formula, symmetry, case, functional, remark, result
MoO0.513S1.487, R3m, random alloy, hybrid DFT (HSE06), -, computed band gap 1.45 eV
Sr4Sb2S, Cmce, -, r2SCAN + SOC, -, valence spin splitting 0.00 meV; valence spin splitting coefficient α 0.00 eV Å; conduction spin splitting 0.00 meV; conduction spin splitting coefficient α 0.00 eV Å
Al2SbP, I-42d, -, HSE06 + SOC, -, undoped Seebeck coefficient with scattering by density of states (900 K) -576 μV/K
Pb3SnC2Ge2, Pmm2, -0.8% (001) biaxial strain, DFT (PBEsol), -, lowest optical phonon at the zone centre (negative if imaginary) 23.67 cm⁻¹
Al2Cu2Te3Se, C2, Si_{Al} defect, hybrid DFT (HSE06), further charges may be stable, transition level above valence band (+1/-1) 1.29 eV; transition level below conduction band (+1/-1) 0.75 eV
potassium uranium oxide (K5UO6), C2/m, -, r2SCAN shifted to the HSE06 gap, -, refractive index at 589 nm (along b) 1.81; refractive index at 589 nm (at 4° from a) 1.82; refractive index at 589 nm (nearly perpendicular to the ab plane) 2.32
zirconium tantalum phosphide (ZrTa2P), Cmcm, -, DFT (r2SCAN), -, resistivity times mean free path along worst axis 17.8 ×10⁻¹⁶ Ω m²
AlIn2AsSe3, Cm, -, r2SCAN+rVV10 shifted to the HSE06 gap, -, computed onset above band gap 0.50 eV; onset of direct absorption at 10 per μm 2.90 eV; direct absorption at 589 nm 1.7 per μm; efficiency of an ideal solar cell 0.5 μm thick by direct absorption 23.1 %
Ti2CCl2/ML phosphorene contact, -, -, r2SCAN+rVV10, -, unrelaxed work of separation 0.260 J/m²; spacing 3.45 Å; work function of the contact 4.65 eV; change of vacuum level on adding the sheet 0.0873 eV
CsN2H5, Pnma, -, DFT (r2SCAN), -, shear modulus 6.4 GPa; Young's modulus 16.7 GPa; Poisson ratio 0.30; density 2.91 g/cm³; hydrostatic bulk modulus 13.7 GPa; universal anisotropy index 0.55
Ca-Mg-Zn-Ga compound Ca2MgZn3Ga4, P-4m2, -, DFT (r2SCAN), -, permittivity at 633 nm (ε1) -4.6; permittivity at 633 nm (ε2) 20
lithium barium cadmium germanide (Li2BaCd2Ge2), R-3m, -, r2SCAN + SOC, "The undoped crystal's own electrons and holes change the coefficient by 10 μV/K or more up to 10²¹ per cm³ at 300 K, up to 10²¹ at 600 K and up to 10²¹ at 900 K, and the second set's often at heavier doping and lower temperature too. Those values, of which some even have their sign reversed, hang on the overlap, and on giving electrons and holes the same relaxation time. r2SCAN can close a real gap. HSE06 gives these bands no gap", "undoped Seebeck coefficient (c, 300 K) -33 μV/K; undoped Seebeck coefficient (c, 600 K) -60 μV/K; undoped Seebeck coefficient (c, 900 K) -78 μV/K"
bismuth nickel tin oxide (BiNi2SnO6), R3, -, r2SCAN+U, -, mean electron mass 0.69 electron masses
Na3SeF, Pm-3m, -, r2SCAN shifted to the HSE06 gap, -, onset of direct absorption at 10 per μm 4.15 eV; direct absorption at 589 nm 0.00 per μm; efficiency of an ideal solar cell 0.5 μm thick by direct absorption 1.3 %
Na2Cu7O14Se4Cl4, P-1, -, hybrid DFT (HSE06), -, sizes of the largest moments within atomic spheres (Cu) 0.74 μB; sizes of the largest moments within atomic spheres (O) 0.14 μB
barium nickel plutonium oxide (BaNiPuO6), P2_1/c, -, hybrid DFT (HSE06), -, computed least direct gap 2.24 eV
magnesium cadmium mercury sulfide (MgCd3HgS5), R3m, -, DFT (r2SCAN), -, volume 25.0 Å³ per atom
tetragonal TiSrO3, I4/mcm, "migration of the As interstitial, charge state +3", DFT (r2SCAN), At the highest saddle the closed shell isn't the lowest electronic state, migration barrier (in all three dimensions) 1.81 eV
Th4SiPTe2, P2/m, -, r2SCAN+rVV10, -, colour CIELAB (L*) 60; colour CIELAB (a*) 1; colour CIELAB (b*) -4; colour CIELAB (C*) 4
Nb3W4Mo, P4/mmm, -, TPSS, -, reflectance at 589 nm 57.90 %; refractive index at 589 nm 3.439; extinction coefficient at 589 nm 3.602; refractive index at 193 nm 0.976; extinction coefficient at 193 nm 3.092
TiMo3Se5Te3, P1, -, vdW-DF-cx, -, density of states within about 0.4 eV of the Fermi level 0.388 states/eV per atom
Sr3Zn3Al8, Immm, -, DFT (r2SCAN), -, shear modulus 34.6 GPa; Young's modulus 85.8 GPa; Poisson ratio 0.24; density 3.76 g/cm³; hydrostatic bulk modulus 54.6 GPa; universal anisotropy index 0.56
Sm-Zn-Ga compound SmZnGa, P6_3/mmc, -, DFT (r2SCAN), -, wavelength (dip in reflectance) 440 nm; reflectance (dip in reflectance) 36 %
La-Cu-Zn compound La3Cu4Zn7, C2/m, -, DFT (r2SCAN), -, permittivity at 633 nm (ε1) -11; permittivity at 633 nm (ε2) 20
SrMo3O6(PO4)2, P21/m, at 600 K, r2SCAN+U, -, frequency below which heat is carried (90%) 377 cm-1
L10 PtFe, P4/mmm, dilute Ru solute, DFT (r2SCAN), it replaces Fe, heat of solution at saturation 0.42 eV; change of volume 2.5 Å³ per solute atom; solute moment 1.3 μB
ruthenium silicide (Ru4Si3), Pnma, "(100) surface plane, Ru (out of Ru3Si) termination above Ru (out of Ru3Si), Si, a half layer of Ru2Si2, Ru2Si (out of Ru3Si), Ru2Si (out of Ru3Si) and Si", DFT (r2SCAN), -, tensile surface stress averaged over directions 2.8 N/m
lanthanum rhodium boride (LaRh3B), Pm-3m, "(111) surface plane, a half layer of B termination above LaRh3", DFT (r2SCAN), -, tensile surface stress averaged over directions 2.2 N/m
Gd2MgPtO6, P21/c, -, DFT (r2SCAN), -, energy of formation -2.72 eV per atom
barium strontium manganese sulfide (BaSrMnS3), Pnma, T/K = 600, r2SCAN+rVV10, -, cubic forces at classical thermal displacements percent of harmonic 28; four phonon percent of heat carrying phonons scattering 14; tunnelling percent of conductivity 23
Bi3LaO4I4, Amm2, -, hybrid DFT (HSE06), -, computed band gap 2.47 eV
copper gold sulfide (CuAuS), Cmcm, -, DFT (r2SCAN), -, "rms displacement at 298 K (Cu, a) 0.140 Å; rms displacement at 298 K (Cu, b) 0.196 Å; rms displacement at 298 K (Cu, c) 0.189 Å; rms displacement at 298 K (Au, a) 0.144 Å; rms displacement at 298 K (Au, b) 0.173 Å; rms displacement at 298 K (Au, c) 0.157 Å"